DFT results

## As₂CrCuS₆ (space group P3̄1c)
r2SCAN+rVV10 results
barrier to sliding: 2.31 meV/Å²
barrier to sliding, at the harder gap if there are two: 2.31 meV/Å²

## pyrite-type RuSe₂
r²SCAN results
mean longitudinal polar phonon: 36 meV

## O₆Sc₃Y (space group P2₁/m), at 600 K
r²SCAN results
cubic forces at classical thermal displacements percent of harmonic: 18
four phonon percent of heat carrying phonons scattering: 8
tunnelling percent of conductivity: 26

## O₂Sc₂Sn (space group I4/mmm)
GGA-PBEsol results
volume: 17 Å³ per atom

## 4H-CSi, -1.2% biaxial strain in the (0001) plane
r²SCAN results
energy relative to the unstrained cell: 6.072 meV/atom
mean in-plane stress, positive in tension: -7.931 GPa

## α-AgGaO2 (space group R-3m), Sr on Ag's site
r2SCAN with HSE06 band edges results
remark: further charges may be stable
transition level above valence band (+1/0): 1.98 eV
transition level below conduction band (+1/0): 0.04 eV

## C₁₄H₁₀ (space group P2₁), at 3 GPa
HSE06+D3(BJ) results
theoretical band gap: 3.4 eV

## ordered AgGa₀.₅Al₀.₅O₂ (space group P3̄m1), v_Ga defect, in equilibrium with the phases into which the crystal would decompose
r2SCAN with HSE06 band edges results
remark: further charges may be stable
formation energy with Fermi level at valence band top (charge +1): 5.74 eV
formation energy with Fermi level at valence band top (charge -1): 6.95 eV
formation energy with Fermi level at valence band top (charge -2): 7.31 eV
formation energy with Fermi level at valence band top (charge -3): 8.57 eV

## MoRh₄Ti₅ (space group P4/mmm)
PBEsol+DMFT results
largest lasting moment of a d shell in the paramagnet: 0.185 μB
largest instantaneous moment of a d shell: 1.737 μB
mass enhancement of the quasiparticles: 1.174

## FeNi5Al4 (space group P4/mmm)
r²SCAN results
resistivity times mean free path along worst axis: 11.6 ×10⁻¹⁶ Ω m²
spin polarisation of current: 26 %

## YFeCrO5 (space group P21/c)
r2SCAN+U results
mean Bader basin volume (Y): 12.2 Å³
mean Bader basin volume (Fe): 8.6 Å³
mean Bader basin volume (Cr): 6.6 Å³
mean Bader basin volume (O): 12.4 Å³

## Al0.125Ga0.875N/In0.125Ga0.875N on GaN(10−10)
HSE06 + SOC results
electron barrier from the first layer into the second: -0.422 eV
theoretical first layer's gap: 3.418 eV
theoretical second layer's gap: 2.769 eV

## ordered Mg₀.₅Zn₀.₅SnAs₂ (0 0 1) surface (space group I4̄), top layer half a layer of As, then MgSn, from the bulk band edges
r2SCAN+rVV10 results
surface electron affinity: 4.6 eV

## MgSc₂Te₄ (space group Fd3̄m)
r2SCAN+rVV10 results
vibrational free energy (50 K): 25 meV/atom
vibrational free energy (100 K): 19 meV/atom
vibrational free energy (200 K): -5 meV/atom
vibrational free energy (298 K): -41 meV/atom
vibrational free energy (600 K): -193 meV/atom
vibrational free energy (1000 K): -455 meV/atom

## P₆S₁₈Zn₄ (space group C2/m), at 300 K
r2SCAN+rVV10 results
lattice thermal conductivity (a): 1.4 W/(m K)
lattice thermal conductivity (b): 2.3 W/(m K)
lattice thermal conductivity (c): 0.88 W/(m K)

## inverse spinel NiFe2O4 (space group Imma)
vdW-DF2 results
isotropic shear modulus: 61.0 GPa
isotropic Young's modulus: 162 GPa
isotropic Poisson's ratio: 0.327
measured: NiFe2O4 (Fd-3m): shear modulus 73.4 GPa (polycrystal, 298 K), Young's modulus 180 GPa, Poisson's ratio 0.327 (polycrystal, 298 K)